{"formula": "Nb4PdIn", "sg": "Cmmm, No. 65", "xc": "PBEsol", "calculated band gap E_g [eV]": 0.00}
{"formula": "HfZr12Bi3", "sg": "Pmmm", "xc": "r²SCAN", "calculated band gap E_g [eV]": 0.00}
{"formula": "Sn4SF6", "sg": "Cmc21", "xc": "HSE06", "calculated band gap E_g [eV]": 3.18}
{"formula": "Ca2Sn2Se5", "sg": "Cmc21", "xc": "HSE06", "calculated band gap E_g [eV]": 0.43}
{"formula": "In2B3P5", "sg": "Imm2, No. 44", "case": "in the Ga2B3P5 lattice", "xc": "TASK", "calculated band gap E_g [eV]": 0.00}
{"formula": "Pt5GeP", "sg": "P4/mmm, No. 123", "xc": "HSE06", "calculated band gap E_g [eV]": 0.00}
{"formula": "Zn4SSe3", "sg": "P3m1", "case": "-0.5% biaxial strain in the (0001) plane", "xc": "GW (G0W0@HSE06)", "calculated band gap E_g [eV]": 3.05}
{"formula": "Sm3ONSe2", "sg": "C2/m, No. 12", "xc": "r²SCAN", "remark": "4f levels left out", "calculated band gap E_g [eV]": 2.35}
{"formula": "GaIn3N3As", "sg": "P3m1, No. 156", "xc": "vdW-DF-cx", "calculated band gap E_g [eV]": 0.00}
{"formula": "Ba5Sb2O2", "sg": "Cc, No. 9", "xc": "DD-r2SCANH with spin-orbit coupling", "calculated band gap E_g [eV]": 1.79}
{"formula": "La2GeTe", "sg": "R-3m, No. 166", "xc": "HSE06", "calculated band gap E_g [eV]": 0.00}
{"formula": "EuMg5As4", "sg": "P-3m1", "xc": "r²SCAN", "calculated band gap E_g [eV]": 0.00}
{"formula": "(NH4)2NaAlF6", "sg": "Fm-3m", "xc": "GW (G0W0@r2SCAN)", "calculated band gap E_g [eV]": 11.76}
{"formula": "TlAgCdS2", "sg": "P2/c, No. 13", "case": "in the KAgCdS2 lattice", "xc": "HSE06", "calculated band gap E_g [eV]": 2.31}
{"formula": "In2SnSTe2", "sg": "P3m1, No. 156", "case": "in the In2GeSTe2 lattice", "xc": "SOGGA11", "remark": "doubtful: it relaxed to a cell whose proportions differ from the given one's by over 8%", "calculated band gap E_g [eV]": 0.00}
{"formula": "RbV2O6H", "sg": "C2/c", "xc": "HSE06", "calculated band gap E_g [eV]": 4.77}
{"formula": "AgAu4Sb", "sg": "Cmmm, No. 65", "xc": "HSE06", "calculated band gap E_g [eV]": 0.00}
{"formula": "Ru2NiAl2", "sg": "I4mm, No. 107", "xc": "PBEsol+DMFT", "calculated band gap E_g [eV]": 0.00}
{"formula": "NbMnIn", "sg": "P6_3/mmc, No. 194", "xc": "HSE06", "calculated band gap E_g [eV]": 0.00}
{"formula": "CH7F5N6O2S", "sg": "P-1", "case": "at 3 GPa", "xc": "r2SCAN+D3(BJ)", "calculated band gap E_g [eV]": 3.55}
{"formula": "Au5In2Sb2 (0001) surface", "sg": "P-3m1, No. 164", "case": "film 13.6 angstroms in thickness", "xc": "PBEsol", "calculated band gap E_g [eV]": 0.00}
{"formula": "Zr4B2SbS", "sg": "P-6m2, No. 187", "xc": "vdW-DF", "calculated band gap E_g [eV]": 0.00}
{"formula": "KCu4AsS4", "sg": "P2_1, No. 4", "xc": "HSE06+D3", "calculated band gap E_g [eV]": 2.29}
{"formula": "Na4Ac3SbS8", "sg": "R-3m", "xc": "HSE06", "calculated band gap E_g [eV]": 2.56}